Calculated properties

As14Ba3 in P21/c, no. 14, carbon atom occupying an arsenic lattice site (CAs), site 4e at 0.29 0.5 0.19 / r2SCAN+rVV10 with HSE06 band edges (remark: further charges may be stable) / transition level above valence band (+3/+1) 0.10 eV / transition level below conduction band (+3/+1) 1.66 eV / transition level above valence band (+1/-1) 0.60 eV / transition level below conduction band (+1/-1) 1.16 eV
AlIrMgZr in F-43m, no. 216 / mTASK / hole mass (harmonic mean over directions) 0.591 m_e
Br6CsIn3Tl2 in C2/m, no. 12 / r2SCAN+rVV10 / volume 32.6 Å³/atom
Ba2LaO6Ta in R-3, no. 148, +0.8% uniaxial strain along [1-100] / GGA-PBEsol (remark: doubtful: the cells may differ in a second way, such as a distortion that only some of them made, so their differences needn't come from the stated change) / uniaxial stress, positive in tension 0.588 GPa
V5Pd in Cmmm, at 4.5 GPa / MACE-MPA-0 (machine-learned potential) / lowest optical phonon at the zone centre (negative if imaginary) 113.0 cm⁻¹
CdCoCl4 in C2/m / HSE / theoretical least direct gap 4.39 eV
As3Co2Fe in Pnma, no. 62 / r²SCAN / net moment 0.09 μB/atom
KP5 in Pmc21, no. 26 / r2SCAN+rVV10 / electrons per atom (filled shells, K 3p) 6.0 / band centre from the valence band top (filled shells, K 3p) -13.69 eV / electrons per atom (filled shells, P 3p) 3.5 / band centre from the valence band top (filled shells, P 3p) -3.47 eV
BaLaNiO6Sb in Cm, no. 8, on the lattice of BaLaNiBiO6 / PBEsol+DMFT / theoretical band gap 2.94 eV
Si1−xGex (x = 0.8125)/Si1−xGex (x = 0.5) on a (001) Ge substrate / HSE06 + SOC / electron barrier from the first layer into the second -0.329 eV / hole barrier from the first layer into the second 0.173 eV / theoretical first layer's gap 0.824 eV / theoretical second layer's gap 0.668 eV
CuGe2O6Zn in C2/c, no. 15 / r2SCAN+U / field gradient Vzz (Cu) 19.9 ×10²¹ V/m² / field gradient's asymmetry (Cu) 0.00 / quadrupole coupling size (Cu) 106 MHz / highest NQR line (Cu) 53.0 MHz / field gradient Vzz (Zn) -3.10 ×10²¹ V/m² / field gradient's asymmetry (Zn) 0.65
Mn2Pd8Ti in C2/m, no. 12 / r²SCAN / field gradient Vzz (Ti) 0.84 ×10²¹ V/m² / field gradient's asymmetry (Ti) 0.89 / quadrupole coupling size (Ti) 5.04 MHz / highest NQR line (Ti) 0.989 MHz / field gradient Vzz (Mn) -1.27 ×10²¹ V/m² / field gradient's asymmetry (Mn) 0.92
I2RbTl in R3m, no. 160, lead atom occupying a thallium lattice site (PbTl), 1 in 7 / DFT-LDA (remark: doubtful: the moment doesn't fit the electron count, so bands are partly filled on this k-mesh) / net spin moment of the cell 0.750 μB / largest spin moment on one atom 0.455 μB
MgZn2O3 in P3m1 / GGA-PBEsol / lowest optical phonon at the zone centre (negative if imaginary) 82.95 cm⁻¹ / mean lattice thermal conductivity at 300 K 34.69 W/(m K) / lattice thermal conductivity across the c axis at 300 K 38.15 W/(m K) / lattice thermal conductivity along the c axis at 300 K 27.77 W/(m K) / mean lattice thermal conductivity at 300 K with a single isotope of each element 37.40 W/(m K)
O2SSc2 in P63/mmc, no. 194 / r²SCAN / density 3.78 g/cm³ / energy above competing phases -34 meV/atom / cohesive energy 6.68 eV/atom
KY2CuS4 in Cmcm, (100) surface, ending in KY2CuS4 over KY2CuS4, from the bulk band edges / HSE / surface electron affinity 3.09 eV
ScZrAgIn in F-43m / r²SCAN / theoretical band gap 0.00 eV
MgCd3Te4 in P-43m, neutral Cd vacancy, Cd-rich / r2SCAN+rVV10 / defect formation energy 3.14 eV
monoclinic ZrS3 (001)/rhombohedral NaErS2 (10-14) / r2SCAN+rVV10 with HSE06 band edges (remark: 4f levels left out) / valence offset (film less substrate) -0.94 eV / conduction offset (film less substrate) -2.11 eV
Nb/4H-SiC (000-1) / r²SCAN / interface energy 0.58 J/m²
Fe2MnNi in P4mm, no. 99, (1 1 0) facet, 5.2 Å film / HSE / net moment 2.75 μB/atom
Ag2CoSc8 in Cm, no. 8 / r²SCAN / nearest neighbours (Sc–Co) 2.35 Å / nearest neighbours (Sc–Ag) 2.74 Å
Ag5PSe4Br2 in Amm2 / r2SCAN+rVV10 / nearest neighbours (P–Se) 2.23 Å / nearest neighbours (Ag–Se) 2.59 Å / nearest neighbours (Ag–Br) 2.72 Å
Cs4SrI6 in R-3c / r2SCAN+rVV10 / highest phonon frequency 139 cm-1 / highest longitudinal phonon frequency at gamma 139 cm-1 / mean phonon frequency 60 cm-1 / Debye temperature of the mean phonon frequency 116 K / widest phonon gap 31 cm-1 / zero point energy 11.2 meV/atom